[a dielectric-dependent hybrid + spin-orbit coupling] K0.5Na0.5Nb0.5Sb0.5O3/SrHfO3 on La0.5Y0.5ScO3(001) (remark: this method failed a lab check: barrier for electrons): band offset CBM(SrHfO3) − CBM(K0.5Na0.5Nb0.5Sb0.5O3) = 1.744 eV
[r2SCAN+U+rVV10] CsMn2InCl6 (C2/c): mean atoms-in-molecules (AIM) charge on Cs = 0.87 e, mean atoms-in-molecules (AIM) charge on Mn = 1.41 e, mean atoms-in-molecules (AIM) charge on In = 0.79 e, mean atoms-in-molecules (AIM) charge on Cl = -0.75 e
[r2SCAN] Pa2C2S (#15): shortest C–C bond length = 1.40 Å, shortest Pa–C bond length = 2.23 Å, shortest Pa–S bond length = 2.86 Å
[r2SCAN] V-Al compound V7Al45 (#12), (100) surface plane, terminated by half a layer of V, with Al beneath: isotropic surface stress f (tensile positive) = 1.4 N/m
[r2SCAN] manganese gallium chromium selenide Mn3Ga2Cr12Se24 (#119): Vzz at the Ga nucleus = -2.25 ×10²¹ V/m², asymmetry parameter η of the Ga EFG tensor = 0.70, magnitude of the Ga quadrupole coupling constant = 9.31 MHz, highest Ga NQR frequency = 5.02 MHz
[r2SCAN] SrNi5P3 (Cmcm), neutral Ni vacancy, site 4a at 0 0 0, Ni-rich: defect formation energy = 0.9 eV
[r2SCAN] tantalum palladium nitride Ta4Pd2N (#227): color coordinate L* = 78, CIELAB red-green coordinate a* = -2, colour coordinate b* = 5, chroma (C*ab) = 6
[BEEF-vdW] Pt-Ni compound Pt7Ni2 (#162), under 5 GPa: D(E) averaged from about 0.2 eV below to about 0.2 eV above EF = 1.556 states/eV per atom, largest atomic spin magnetic moment = 0.918 μ_B
[r2SCAN] La-Pd-Au compound LaPd3Au2 (#191): shortest Pd–Au bond length = 2.74 Å, shortest La–Au bond length = 3.17 Å
[r2SCAN+D3(BJ)] SiSn (#187): theoretical band gap = 0.4 eV
[r2SCAN] scandium vanadium gallium carbide Sc2VGaC (#123) (remark: metallic, and in good metals electrons carry most of the heat): Pugh's ductility index (B/G) = 1.30, longitudinal speed of sound = 7.24 km/s, vt = 4.46 km/s, Debye velocity = 4.92 km/s, θD = 579 K, κ_min = 1.4 W/(m·K)
[r2SCAN+rVV10] LuPd(100) (Pm-3m) on CaTa4O11(11-22) (P6322) (remark: this method failed a lab check: work of separation): work of separation = 2.47 J m-2
[r2SCAN + spin-orbit coupling] MgCd4Te5 (I-4m2): 900 K intrinsic carrier concentration = 8.3e+15 cm⁻³
[r2SCAN] La-Cu-Ag-In compound La3CuAg2In3 (#189): atomic volume = 25 Å^3/atom
[r2SCAN+U] V4O7F5 (P1): separation of the two highest valence bands in the VBM spin channel = 0.91 eV
[HSE06] MgZnO2 (P3m1) (remark: without LO-TO splitting): ω_max(Γ) = 548 cm-1
[r2SCAN] Ni4ZnSi (C2/m): real part ε1 of the complex permittivity for 633 nm light = -7.4, dielectric loss factor ε″ at 633 nm wavelength = 13
[r2SCAN+rVV10] C13H13N3O2 (#4): Pugh's ductility index (B/G) = 2.65, longitudinal speed of sound = 3.62 km/s, vt = 1.82 km/s, Debye velocity = 2.04 km/s, θD = 290 K, κ_min = 0.92 W/(m·K)
[r2SCAN+rVV10 with HSE06 band edges] Ba3As14(010) (P21/c)/CdCN2(01-12) (R-3m) junction: band offset VBM(Ba3As14) − VBM(CdCN2) = 0.74 eV, band offset CBM(Ba3As14) − CBM(CdCN2) = -1.10 eV
[PBEsol+DMFT] D019 MoRh3: maximum long-time d-shell magnetic moment in the paramagnetic phase = 0.093 μ_B, largest instantaneous d-electron local moment = 1.795 μ_B, effective mass enhancement = 1.168
[r2SCAN] Mg3RhZn8 (R3m): unscreened Drude ħω_p = 3.96 eV, lowest unscreened intraband plasma energy over electric-field directions = 3.90 eV, lowest bulk plasmon energy = 13.01 eV, localized surface plasmon resonance quality factor −ε1/ε2 at 633 nm = 0.22, solar absorptivity of the opaque material = 34 %, luminous transmittance T_lum for a 10 nm thin film = 12 %
[r2SCAN+U+rVV10] CsGe2VBr8 (#147): me*[001] = 37 mₑ
[HSE06] La2ScTaO7 (Imma): high-frequency dielectric constant = 4.21, refractive index = 2.05, birefringence Δn = 0.036, normal-incidence reflectance below the band gap = 0.119, electronic polarisability = 18.8 Å³ per formula unit
[EAM (force field)] Mo-Ni compound MoNi2 (#191) (remark: without LO-TO splitting): ω_max(Γ) = 259 cm-1
[LDA] Ti-Fe compound Ti5Fe (#123): atomic volume = 15 Å^3/atom
[r2SCAN+U] magnesium nickel oxide MgNiO3 (#148): highest lattice vibrational frequency = 719 cm-1, highest Γ-point LO phonon wavenumber = 709 cm-1, average phonon frequency ⟨ω⟩ = 441 cm-1, first-moment Debye temperature = 845 K, widest gap in the phonon density of states = 27 cm-1, zero-point energy correction = 81.9 meV per atom
[r2SCAN+rVV10] cesium silver protactinium sulfide CsAgPaS3 (#63): hull distance = 53 meV per atom, cohesive energy = 4.83 eV atom⁻¹, crystal density = 5.68 g/cc, formation energy with SOC = -1.482 eV atom⁻¹
[HSE06+D3] C12H7NO3 (#2), under 1 GPa: unit-cell parameter a = 6.701 Å, cell length b = 6.839 Å, lattice constant c = 10.32 Å, crystal density = 1.649 g/cc, mean distance to the closest neighbouring atom = 1.177 Å, shortest C–neighbor distance in the first coordination shell = 1.078 Å
[r2SCAN] Hf7B6CN2 (#65): real part ε1 of the complex permittivity for 633 nm light = 2.7, dielectric loss factor ε″ at 633 nm wavelength = 18
[HSE06] Y-Co-Sn compound YCo2Sn (#225) (remark: doubtful): ΔEf = -0.5 eV atom⁻¹
[r2SCAN + spin-orbit coupling] SrZrGe2O7 (#5), electrons in the conduction band: Seebeck coefficient (1e+18 cm⁻³ doping, 900 K) = -552 μV/K, Seebeck coefficient (1e+19 cm⁻³ doping, 900 K) = -355 μV/K, Seebeck coefficient (1e+20 cm⁻³ doping, 900 K) = -172 μV/K, Seebeck coefficient (1e+21 cm⁻³ doping, 900 K) = -64 μV/K
[r2SCAN] Ba4Cu3TiO9 (Pm-3n): Weiss temperature θW = -376 K